## PbVO₄H (P1̄, #2)
r2SCAN+rVV10 results
unit cell volume (14 atoms): 191.5 Å³
volume per atom: 13.68 Å³

## Hf-Ta compound HfTa (Fd3̄m, #227)
optB88-vdW results
unit cell volume: 316.2 Å³
number of atoms in the cell: 16

## ZnLi₂GeSe₄ (I4̄2m, #121)
PET-MAD-S 1.6 (machine-learned potential) results
unit cell volume (16 atoms): 369.3 Å³

## calcium bismuth oxide CaBi₂O₆ (P3̄1m, #162)
hybrid DFT (HSE06) results
unit cell volume: 132.3 Å³
number of atoms in the cell: 9
volume per atom: 14.70 Å³

## SnMgScLi₂Sb (P3m1, #156)
hybrid DFT (HSE06) results
unit cell volume (Z = 1): 120.1 Å³
volume per atom: 20.01 Å³

## B₂AsN (P4̄m2, #115)
GFN1-xTB (tight binding) results
unit cell volume: 111.8 Å³
number of atoms in the cell: 12

## Co-Pt compound Co₅Pt (Cmmm, #65)
hybrid DFT (HSE06) results
unit cell volume: 150.8 Å³
number of atoms in the cell: 12

## Ca4BiSb3Se8F4 (I4mm)
rev-vdW-DF2 results
unit cell volume (Z = 2): 921.2 Å³

## FeBr2 (Pbcn)
r2SCAN+U+rVV10 results
unit cell volume: 293.8 Å³
number of formula units Z: 4

## Ba2BiO3I (P4/nmm)
r2SCAN+rVV10 results
unit cell volume (Z = 2): 331.2 Å³

## hafnium tantalum palladium silicide Hf₂TaPdSi₄ (Pmm2, #25)
MACE-MPA-0 (machine-learned potential) results
unit cell volume: 129.7 Å³
number of atoms in the cell: 8
volume per atom: 16.21 Å³

## lithium zirconium oxide LiZr₃O₆ (Cm, #8)
DFT (r2SCAN) results
unit cell volume (20 atoms): 251.6 Å³
volume per atom: 12.58 Å³

## ilmenite-type nickel titanium oxide
rVV10 results
unit cell volume (hexagonal axes, 30 atoms): 310.5 Å³

## lead tantalum hafnium oxide Pb₃TaHf₂O₉ (P3̄m1, #164)
DFT (r2SCAN) results
unit cell volume: 207.0 Å³
number of atoms in the cell: 15
volume per atom: 13.80 Å³

## vacancy-ordered double perovskite caesium hexachloroplatinate (Fm3̄m, #225)
WC results
unit cell volume: 995.5 Å³
number of atoms in the cell: 36
volume per atom: 27.65 Å³

## Zr₅GeSb₃ (P6₃/mcm, #193)
DFT (r2SCAN) results
unit cell volume: 381.6 Å³
number of atoms in the cell: 18

## B2 AuMg (Pm3̄m, #221)
DFT-PBE results
unit cell volume: 36.02 Å³
number of formula units Z: 1

## Hg₂Sn₄S₃Te₃ (Pm, #6)
PET-OMAD-S (machine-learned potential) results
unit cell volume: 342.8 Å³
number of atoms in the cell: 12

## Zr-Ni-Cu compound ZrNiCu₂ (Cm, #8)
DFT (r2SCAN) results
unit cell volume (Z = 12): 661.9 Å³
volume per atom: 13.79 Å³

## indium gallium telluride InGaTe₂ (R3m, #160)
r2SCAN+rVV10 results
unit cell volume (hexagonal axes): 397.7 Å³
number of formula units Z: 3

## Ti-Ta-Bi compound TiTaBi (P4/nmm, #129)
DFT-PBEsol results
unit cell volume (6 atoms): 115.6 Å³

## Cu-Al compound CuAl₄ (I4/m, #87)
DFT (LDA) results
unit cell volume (Z = 2): 145.4 Å³

## ordered SnS₀.₂Te₀.₈ (I4/mmm, #139)
DFT-PBE results
unit cell volume (20 atoms): 628.5 Å³
volume per atom: 31.43 Å³

## Dy-Pd-Al compound DyPdAl₂ (Cmcm, #63)
MACE-MPA-0 (machine-learned potential) results
unit cell volume (Z = 4): 307.4 Å³